DFT results

manganese iron hydride Mn<sub>5</sub>Fe<sub>2</sub>H<sub>13</sub> [P-31c] by r2SCAN+DMFT at 600 K with a fixed double counting, paramagnetic, with an assumed rate for phonons → resistivity at 600 K by DMFT 907 μΩ cm, paramagnet's Seebeck coefficient at 600 K by DMFT -119 μV/K
calcium hafnium titanium oxide CaHfTi<sub>2</sub>O<sub>7</sub> [P-1], missing Ca atom, site 2i at 0.0 0.25 0.01 by r2SCAN with HSE06 band edges → transition level above valence band (+4/+2) 0.28 eV, transition level below conduction band (+4/+2) 4.35 eV, transition level above valence band (+2/+1) 1.05 eV, transition level below conduction band (+2/+1) 3.58 eV